DFT results

formula; space group; functional; result
C2InV3; P6_3/mmc; r²SCAN+rVV10; "unit-cell volume 140.0 Å³; number of atoms in the cell 12; volume per atom 11.67 Å³"
Mg5O6Zn; C2/m; HSE06 hybrid DFT; "volume of the conventional unit cell 224.4 Å³; number of formula units Z 2"
TaSiC2; P-4m2; r2SCAN meta-GGA; "unit cell volume 49.36 Å³; number of formula units Z 1"
rock-salt BrRb; -; PET-OMat-S (machine-learned potential); conventional cell volume (Z = 4) 346.2 Å³
AlB3N2Sb2; P3m1; r2SCAN meta-GGA; "cell volume (8 atoms) 107.4 Å³; volume per atom 13.42 Å³"
Al3CoNiRu; P3m1; optPBE-vdW; volume of the conventional unit cell (6 atoms) 75.11 Å³
CrB-type PtZr; -; revPBE+D3; unit-cell volume (Z = 4) 147.5 Å³
simple cubic Bi; -; r2SCAN meta-GGA; "volume of the conventional unit cell 34.51 Å³; number of atoms in the cell 1"